PdAlTe4 [C2/m], under biaxial strain of -0.8% in the (001) plane
functional: r²SCAN
lowest optical-branch frequency at the BZ center (negative for an imaginary mode): 66.47 cm⁻¹

Zr4NiSi [I422]
functional: MACE-MPA-0 (machine-learned potential)
ΔHf: -0.54 eV/atom

InGa3P2Sb2 [Cmm2]
functional: SG4
lowest optical-branch frequency at the BZ center (negative for an imaginary mode): 47.98 cm⁻¹

Y4NiRh3 [Pmmm]
functional: r²SCAN
Y 4d contribution to N(EF) in states per eV per Y atom: 0.38
Ni 3d contribution to N(EF) in states per eV per Ni atom: 0.67
Rh 4d contribution to N(EF) in states per eV per Rh atom: 0.43

K4B10O15(OH)4 [C2/c], Ge on B's site, site 8f at 0.04 0.34 0.83
functional: r2SCAN with HSE06 band edges
E_ZPL (hole capture, initial charge -1): 4.06 eV
lattice relaxation energy for hole capture by the -1 charge state: 1.82 eV
mean phonon energy Eph for capture of a hole by the -1 charge state: 80 meV
crossing-point barrier for nonradiative multiphonon hole capture by the center in charge state -1: 0.69 eV
peak photon energy emitted if hole capture by the -1 charge state is radiative: 2.24 eV
photoluminescence linewidth at room temperature for recombination of a valence-band hole with the defect in charge state -1: 0.94 eV

titanium(0001) (P6_3/mmc)/boron nitride (0001) (P6_3/mmc)
functional: r2SCAN+rVV10
shortest interatomic distance across the interface: 2.21 Å
interface dipole potential: 1.67 eV

WPt3Zn2 [P4/mmm]
functional: r2SCAN+D3(BJ)-ATM
mean atomic volume: 14.5 A^3/atom

MgZn7O8 [Cm], substitutional N on the O site (N(O)), Wyck. 2a, frac. coords. 0.28 0 0.67
functional: r2SCAN with HSE06 band edges
(0/1+) thermodynamic transition level above the valence band edge: 0.86 eV
(0/1+) thermodynamic transition level below the conduction band edge: 1.95 eV
(1−/0) thermodynamic transition level above the valence band edge: 1.71 eV
(1−/0) thermodynamic transition level below the conduction band edge: 1.11 eV

LaMnP2 [R-3m]
functional: PET-OMat-S (machine-learned potential)
incompressibility: 122 GPa

YHfRu2 [P4/mmm]
functional: r²SCAN
unscreened plasma energy of the conduction electrons: 6.00 eV
smallest principal Drude plasma energy ħω_p: 5.86 eV
lowest plasmon energy ħω_pl: 12.35 eV
solar absorptance of an opaque sample: 45 %
visible light transmittance of a 10 nm film: 28 %
hyperbolic bandwidth: 0.00 eV

C4H8N2O4 [C2/m]
functional: OFR2
remark: doubtful
orientationally averaged effective hole mass (harmonic average): 5.713 m0

AgCoPtO4 [Imma], (011) face, non-spin-polarized
functional: r²SCAN
surface formation energy: 1.50 J/m2

Hf4InAl [C2/m]
functional: r²SCAN
unscreened plasma energy of the conduction electrons: 3.37 eV
smallest principal Drude plasma energy ħω_p: 2.35 eV
lowest plasmon energy ħω_pl: 15.95 eV
solar absorptance of an opaque sample: 44 %
visible light transmittance of a 10 nm film: 24 %
hyperbolic bandwidth: 0.00 eV

In2TeSe4 [I4/m], (100) face, outermost layer Se, subsurface Se and In2Te, from the bulk band edges
functional: r2SCAN+rVV10
surface IP: 6.31 eV

TiWC [I4_1md]
functional: HSE06
mean atomic volume: 12.3 A^3/atom

LaScAu2Ga2 [P-3m1]
functional: r²SCAN
unscreened plasma energy of the conduction electrons: 3.76 eV
smallest principal Drude plasma energy ħω_p: 3.18 eV
lowest plasmon energy ħω_pl: 12.79 eV
solar absorptance of an opaque sample: 47 %
visible light transmittance of a 10 nm film: 28 %
hyperbolic bandwidth: 0.00 eV

CaU(PO4)2 [Pnma]
functional: r2SCAN+U
rigidity modulus: 51.4 GPa
Young's modulus (Y): 136 GPa
lateral contraction ratio ν: 0.32
ρ_calc: 5.19 g/cm3
bulk modulus B: 125 GPa
universal elastic anisotropy (AU): 3.5

Sc3RuGa3Ge2 [P-62m]
functional: r²SCAN
mean Bader atomic volume of scandium: 11.5 Å3
mean Bader atomic volume of ruthenium: 22.0 Å3
mean Bader atomic volume of gallium: 16.5 Å3
mean Bader atomic volume of germanium: 25.1 Å3

Cd4Te3Se [P-43m]
functional: r²SCAN
temperature coefficient of the valence band edge at room temperature (fixed lattice): 0.15 meV/K
shift of the valence band top due to zero-point vibrations in a fixed cell: 23 meV
VBM renormalization at room temperature without thermal expansion: 57 meV

V2Mn3CoGa2 [R3m]
functional: r²SCAN
remark: doubtful
density of states within about 0.2 eV of the Fermi energy: 0.536 states/eV per atom
spin polarisation in the vicinity of the Fermi level: -1.46 %
largest local magnetic moment (spin contribution): 3.497 μB

AgAu2Zn6 [C2/m]
functional: r²SCAN
EFG Vzz (Ag): -3.32 ×10²¹ V/m²

PdAuAl [P-1]
functional: r²SCAN
Im ε_inter at ħω = 0.5 eV: 52
Im ε_inter at ħω = 0.75 eV: 40
Im ε_inter at ħω = 1 eV: 33
Im ε_inter at ħω = 1.25 eV: 25
Im ε_inter at ħω = 1.5 eV: 20
Im ε_inter at ħω = 2 eV: 13

HgIn2UI6 [P1]
functional: r2SCAN+U
maximum integrated spin magnetization within an atomic sphere: 2.07 μB

Sr2ZnReO6 [P2_1/c]
functional: r²SCAN
unsigned on-site spin magnetic moment (Re, w/ SOC): 0.40 μB
total spin moment M_spin with spin–orbit coupling (SOC): 0.95 μB per formula unit